Compound & Space group & Method & Result \\
\hline
Si6GeC5 & Pm & GFN1-xTB (tight binding) & cell volume 158.4 Å³; number of formula units Z 1 \\
Nb$_2$Mo$_2$Mn$_8$InAlSn$_2$ & #123 & r2SCAN+rVV10 & cell volume 252.6 Å³; number of atoms in the cell 16 \\